Simulation summary

Calculations on MnAlSi (manganese aluminum silicide) (space group Pnma) with r2SCAN yield an electron DOS effective mass of 2.9 m_e, a CB effective density of states at 300 K of 1.2e+20 cm⁻³, a spacing of the two lowest CBs of 0.00 eV, an effective mass (holes) of 1.3 m_e, a m*$_{DOS}$,h of 3.4 m_e and a valence band effective density of states N$_{v}$ at 300 K of 1.6e+20 cm⁻³.
Calculations on Mn$_{2}$ZnBa$_{6}$Cl$_{6}$F$_{12}$ (space group P$\bar{3}$) with r2SCAN+U yield an electron DOS effective mass of 0.60 m_e, a CB effective density of states at 300 K of 1.2e+19 cm⁻³, an energy separation to the next conduction band of the same spin of 1.42 eV, an absolute energy difference between the majority- and minority-spin conduction band edges of 0.09 eV, an effective mass (holes) of 23 m_e and a m*$_{DOS}$,h of 13 m_e.
Calculations on C10H15NO2 (space group P-1) with r2SCAN+rVV10 yield an electron DOS effective mass of 13 m_e, a CB effective density of states at 300 K of 1.2e+21 cm⁻³, a spacing of the two lowest CBs of 0.00 eV, an effective mass (holes) of 6.8 m_e, a m*$_{DOS}$,h of 6.9 m_e and a valence band effective density of states N$_{v}$ at 300 K of 4.6e+20 cm⁻³.
With r2SCAN, we obtain for Al$_{4}$CaSi$_{2}$O$_{11}$ (space group Cc) an electron DOS effective mass of 0.44 m_e, a CB effective density of states at 300 K of 7.3e+18 cm⁻³, a spacing of the two lowest CBs of 0.27 eV, an effective mass (holes) of 1.9 m_e, a m*$_{DOS}$,h of 4.3 m_e and a valence band effective density of states N$_{v}$ at 300 K of 2.2e+20 cm⁻³.